First-principles data

crystal; symmetry; theory; result
trigonal Cd1 H1 Sb1 Sr1; No. 156; r2SCAN+SOC; "valence split off energy 0.51 eV; valence spin splitting 0.00 meV; conduction spin splitting 19 meV"
cubic Ba2 Mo1 O6 Sr1; No. 225; r2SCAN+SOC; "valence split off energy 0.018 eV; valence spin splitting 0.00 meV; valence spin splitting coefficient α 0.00 eV Å; conduction spin splitting 0.00 meV; conduction spin splitting coefficient α 0.00 eV Å"
cubic Ba1 In1 O6 Sb1 Sr1; No. 216; r2SCAN+SOC; "valence split off energy 0.018 eV; valence spin splitting 0.00 meV; conduction spin splitting 0.00 meV"
tetragonal F2 La1 S2 Y1; No. 99; r2SCAN+SOC; "valence split off energy 0.15 eV; valence spin splitting 0.00 meV; conduction spin splitting 0.00 meV"